At the r²SCAN0 level, Cs₃PrO₃ [C2/m] shows a unit-cell volume of 794.4 Å³ and a number of formula units Z of 4. At the MS2 level, L21 Co₂FeSi shows a volume of the conventional unit cell of 174.9 Å³ and a number of formula units Z of 4. At the r2SCAN level, ScTiO3 [Pnma] shows a unit cell volume of 208.8 Å³ and a number of formula units Z of 4. At the r²SCAN+D3(BJ) level, hexagonal yttrium oxide [P-3m1] shows a unit cell volume (5 atoms) of 67.01 Å³. At the r2SCAN level, Eu₅Nb₄O₁₆(AsO₄) [C2/c] shows a unit-cell volume of 1522 Å³ and a number of atoms in the cell of 120. According to r2SCAN, Co₄AsP₃S₄ [Cm] has a volume of the unit cell of 329.8 Å³, a number of formula units Z of 2 and a volume per atom of 13.74 Å³. According to r²SCAN-L, Hf₃TaC₄ [Pmmm] has a volume of the unit cell of 96.80 Å³ and a number of atoms in the cell of 8. According to r²SCAN+rVV10, BiScTe₃ [Pnma] has a unit cell volume of 658.8 Å³ and a number of atoms in the cell of 20. At the rev-vdW-DF2 level, W₂Sn₂SeTe₇ [P3m1] shows a volume of the conventional unit cell of 322.4 Å³ and a number of atoms in the cell of 12. At the r2SCAN level, LiIBr2 [P63/mmc] shows a unit cell volume (Z = 2) of 250.4 Å³ and a volume per atom of 31.29 Å³. At the rev-vdW-DF2 level, GeSbTe3 [P21/m] shows a cell volume of 303.5 Å³ and a number of atoms in the cell of 10. According to r2SCAN, Cs₃Au₂ [Pnma] has a volume of the conventional unit cell of 971.0 Å³ and a number of atoms in the cell of 20. According to r2SCAN, OsB5 [P6/mmm] has a conventional cell volume (Z = 1) of 43.68 Å³. According to r2SCAN, Tl-1201 (TlSr₂CuO₅) has a volume of the conventional unit cell (9 atoms) of 122.1 Å³ and a volume per atom of 13.57 Å³. At the r²SCAN+rVV10 level, LiBiSe₂ [P4/mmm] shows a unit cell volume (4 atoms) of 96.44 Å³. According to PET-OMat-S (machine-learned potential), Co₃NiFe₈ [Pm-3m] has a cell volume V (Z = 1) of 163.4 Å³.